| Compound | Symmetry | System | Theory | Result |
|---|---|---|---|---|
| K2Tl2SnBr6 | C2/m | - | r2SCAN+rVV10 | V/N 36.7 Å3/atom |
| NpSb2 (neptunium diantimonide) | Cmce | Mössbauer signal from 121Sb nuclei | r2SCAN+rVV10 | mean IS (vs. InSb) -0.32 mm/s |
| Sr4ZnIn3 | P4/mmm | - | r²SCAN | minimum strontium–zinc bond distance d_min 3.41 Å; minimum strontium–indium bond distance d_min 3.49 Å |
| IrPdZn6 | Pmm2 | - | r²SCAN | avg. Bader charge (Ir) -1.14 e; avg. Bader charge (Pd) -0.68 e; avg. Bader charge (Zn) 0.30 e |
| Zr2VFe3 | R-3m | - | r²SCAN | fractional change in magnetic moment per fractional change in volume 1.79; K 121 GPa |
| BaIn4Ga | Cmcm | - | r²SCAN | incompressibility 38 GPa |
| NbNiP | Pnma | - | r²SCAN | L* (CIELAB colour) 76; color coordinate a* 1; b* coordinate in CIELAB colour space 0.00; CIELAB chroma C* 1 |
| SrZrSi2O7 | C2 | - | r²SCAN | lowest q = 0 optical phonon frequency ν_opt (minus sign if imaginary) 56.53 cm⁻¹; average electronic part of the relative permittivity 3.188; isotropically averaged refractive index n(λ → ∞) 1.786 |